DFT (r2SCAN) gives rhombohedral FeBiScMnO6 [R3] (remark: doubtful: the cell and its end members may not have kept one structure) an E_mix (ref. MnBi2FeO6 and MnSc2FeO6, both R-3) of 22.48 meV/atom.